| compound | space group | theory | result |
|---|---|---|---|
| MgPd14Ga | P4/mmm | r2SCAN | states at the Fermi level per eV per atom of its element (Pd 4d) 1.19; states at the Fermi level per eV per atom of its element (Ga 4s) 0.086; states at the Fermi level per eV per atom of its element (Ga 4p) 0.19 |
| Mg3Pd2In9 | #71 | r2SCAN | states at the Fermi level per eV per atom of its element (Pd 4d) 0.19; states at the Fermi level per eV per atom of its element (In 5s) 0.080; states at the Fermi level per eV per atom of its element (In 5p) 0.29 |
| UPtSn | F-43m | r2SCAN | states at the Fermi level per eV per atom of its element (U 6d) 0.064; states at the Fermi level per eV per atom of its element (U 5f) 0.82; states at the Fermi level per eV per atom of its element (Pt 5d) 0.026; states at the Fermi level per eV per atom of its element (Sn 5s) 0.00; states at the Fermi level per eV per atom of its element (Sn 5p) 0.024 |
| Ba2Ru2Ga5 | P4/mmm | r2SCAN | states at the Fermi level per eV per atom of its element (Ba 5d) 0.27; states at the Fermi level per eV per atom of its element (Ru 4d) 0.28; states at the Fermi level per eV per atom of its element (Ga 4s) 0.015; states at the Fermi level per eV per atom of its element (Ga 4p) 0.19 |
| Mg2Ti2Pt3 | #160 | r2SCAN | states at the Fermi level per eV per atom of its element (Ti 3d) 0.051; states at the Fermi level per eV per atom of its element (Pt 5d) 0.014 |
| Sc3CBi | #221 | r2SCAN | states at the Fermi level per eV per atom of its element (Sc 3d) 0.91; states at the Fermi level per eV per atom of its element (C 2p) 0.084; states at the Fermi level per eV per atom of its element (Bi 6s) 0.027; states at the Fermi level per eV per atom of its element (Bi 6p) 0.075 |
| Pd2RhO4 | #12 | r2SCAN | states at the Fermi level per eV per atom of its element (Pd 4d) 0.13; states at the Fermi level per eV per atom of its element (Rh 4d) 0.58; states at the Fermi level per eV per atom of its element (O 2p) 0.18 |
| RhPt2Bi4 | #12 | r2SCAN | states at the Fermi level per eV per atom of its element (Rh 4d) 0.61; states at the Fermi level per eV per atom of its element (Pt 5d) 0.26; states at the Fermi level per eV per atom of its element (Bi 6s) 0.039; states at the Fermi level per eV per atom of its element (Bi 6p) 0.40 |